| Crystal | Symmetry | Functional | Remark | Result |
|---|---|---|---|---|
| Li2HgSiSe4 | C2 | r²SCAN | - | cell volume 390.7 Å³; number of formula units Z 2 |
| PbPt3Tl2 | P6/mmm | GGA-PBE | - | cell volume (Z = 1) 138.2 Å³ |
| AgAl2Cu | R3m | EAM (force field) | doubtful: it relaxed to a cell whose proportions differ from the given one's by over 8% | cell volume (hexagonal axes, Z = 3) 188.0 Å³ |
| ordered Zr0.5Ti0.5VO4 | P1 | HISS | - | cell volume (12 atoms) 124.2 Å³ |